Simulation summary

According to HSE06 + SOC, holes in F6Mg2Sn in P-31m, no. 162 has a Seebeck coefficient at 600 K (doping 1e+18 per cm³) of 700 μV/K, a Seebeck coefficient at 600 K (doping 1e+19 per cm³) of 502 μV/K, a Seebeck coefficient at 600 K (doping 1e+20 per cm³) of 308 μV/K and a Seebeck coefficient at 600 K (doping 1e+21 per cm³) of 144 μV/K. According to HSE06 + SOC, electrons in AuCuSe4 in P2_1/m, no. 11 has a Seebeck coefficient at 600 K (doping 1e+18 per cm³) of -438 μV/K, a Seebeck coefficient at 600 K (doping 1e+19 per cm³) of -280 μV/K, a Seebeck coefficient at 600 K (doping 1e+20 per cm³) of -116 μV/K and a Seebeck coefficient at 600 K (doping 1e+21 per cm³) of -54 μV/K. According to HSE06 + SOC, holes in 4H-zinc selenide has a Seebeck coefficient at 600 K (doping 1e+18 per cm³) of 590 μV/K, a Seebeck coefficient at 600 K (doping 1e+19 per cm³) of 393 μV/K, a Seebeck coefficient at 600 K (doping 1e+20 per cm³) of 202 μV/K and a Seebeck coefficient at 600 K (doping 1e+21 per cm³) of 64 μV/K. At the r2SCAN + SOC level, holes in silver(I) arsenate in C2/c, no. 15 (remark: The undoped crystal's own electrons and holes change the coefficient by 10 μV/K or more up to 10¹⁹ per cm³ at 600 K and up to 10²⁰ at 900 K, and the second set's often at heavier doping and lower temperature too. Those values, of which some even have their sign reversed, hang on the gap, and on giving electrons and holes the same relaxation time. r2SCAN usually makes a gap too narrow. HSE06 gives these bands a gap of 1.28 eV) shows a Seebeck coefficient at 600 K (doping 1e+18 per cm³) of -210 μV/K, a Seebeck coefficient at 600 K (doping 1e+19 per cm³) of 151 μV/K, a Seebeck coefficient at 600 K (doping 1e+20 per cm³) of 318 μV/K and a Seebeck coefficient at 600 K (doping 1e+21 per cm³) of 135 μV/K.